{"compound": "CuAuSe3S", "space_group": "P21/m", "method": "DFT-r2SCAN", "energy above hull [meV/atom]": 28, "cohesive energy [eV/atom]": 3.09, "density [g/cm³]": 6.75, "formation energy with spin-orbit coupling [eV/atom]": -0.118}
{"compound": "C2 Fe1 K1 O6", "space_group": "R-3, no. 148", "method": "r2SCAN+U", "energy above hull [meV/atom]": 0.0, "density [g/cm³]": 2.92}
{"compound": "K3 S10 V5", "space_group": "P1, no. 1", "method": "DFT-r2SCAN", "energy above hull [meV/atom]": 19, "cohesive energy [eV/atom]": 4.37, "density [g/cm³]": 2.94}
{"compound": "Br2 I4 Pt1 Rb2", "space_group": "I4/mmm, no. 139", "method": "r2SCAN+rVV10", "energy above hull [meV/atom]": 8, "cohesive energy [eV/atom]": 2.83, "density [g/cm³]": 5.26, "formation energy with spin-orbit coupling [eV/atom]": -0.982}